KNiTiO4 [Pnma] by PBE+U -> magnetic moment per formula unit 0.00 μB
TlTeO2F [Cm] by r2SCAN+rVV10 -> total magnetic moment per formula unit 0.00 μ_B
B20 manganese monosilicide [P2_13] by DFT (PBEsol) -> magnetic moment 0.97 μB per formula unit
CrVO4 [I41md] by revTPSS -> total magnetic moment per formula unit 3.0 μ_B
RaSnWO6 [P-1] by r2SCAN meta-GGA -> total spin moment 0.00 μB per formula unit
BaCa2MgPt [P4/mmm] by r2SCAN meta-GGA -> total magnetic moment 0.8 μB/formula unit
CoBr2 [P-3m1] by r2SCAN+U+rVV10 -> total spin moment 0.00 μB/formula unit
CuIr2O6 [P4_2/mnm] by r2SCAN+U+rVV10 -> magnetic moment per formula unit 0.00 μB
USnTe [P4/nmm] by r2SCAN+rVV10 -> net magnetic moment 0.00 μB per formula unit
K2LiGaAs2 [Cmce] by r2SCAN meta-GGA -> total spin moment 0.00 μB per formula unit
LiFeAu2Al2 [P-3m1] by r2SCAN meta-GGA -> magnetic moment 0.00 μB per formula unit
LiY2Zn2 [P4/mbm] by r2SCAN meta-GGA -> total spin moment 0.31 μB per formula unit